First-principles data

| Formula | Symmetry | Theory | Result |
|---|---|---|---|
| Ca2LaTaO6 | R-3 | OFR2 | unit-cell volume (hexagonal axes) 428.1 Å³; number of formula units Z 3; volume per atom 14.27 Å³ |
| ThOsH6 | R-3m | DFT-LDA | volume of the unit cell (hexagonal axes) 197.6 Å³; number of atoms in the cell 24 |
| CsLiCdTe2 | I-4m2 | r2SCAN+rVV10 | conventional cell volume (Z = 2) 333.3 Å³ |
| MnNiAl2 | P4/mmm | SevenNet-0 (machine-learned potential) | unit-cell volume 49.12 Å³; number of formula units Z 1 |
| HfZr5As8 | I-4 | r2SCAN meta-GGA | unit cell volume (28 atoms) 542.4 Å³ |
| Pb3CdTe4 | R-3m | PET-OMAD-S (machine-learned potential) | cell volume V (hexagonal axes) 760.8 Å³; number of atoms in the cell 24 |
| NbPtSi | P63mc | HSE06 hybrid DFT | cell volume 91.96 Å³; number of formula units Z 2; volume per atom 15.33 Å³ |
| SnGe3O8 | P3m1 | rigid-ion Morse (force field) | cell volume (12 atoms) 271.8 Å³ |
| Na2Pd3Pb4 | P6/mmm | r2SCAN meta-GGA | unit cell volume (9 atoms) 227.2 Å³ |
| Co2PdNi | Pmmm | DFT (PBE) | unit cell volume (4 atoms) 48.61 Å³ |
| SnSiO4 | P-42_1m | MACE-MPA-0+D3(BJ) (machine-learned potential) | volume of the unit cell 120.0 Å³; number of atoms in the cell 12 |
| LiMoN2 | P6_3/mmc | r2SCAN meta-GGA | unit cell volume (8 atoms) 75.92 Å³; volume per atom 9.490 Å³ |
| CoFe8Pd3 | P2/m | HSEsol | volume of the conventional unit cell (12 atoms) 157.0 Å³; volume per atom 13.09 Å³ |
| Cs2Rb3AgO2Te | Pmm2 | r2SCAN meta-GGA | unit cell volume 326.6 Å³; number of formula units Z 1 |
| HfPtCuIn | F-43m | DFT-LDA | volume of the conventional unit cell 259.5 Å³; number of atoms in the cell 16; volume per atom 16.22 Å³ |
| Sc3TcPt2Sb3 | Imm2 | r2SCAN+rVV10 | volume of the unit cell (18 atoms) 383.6 Å³ |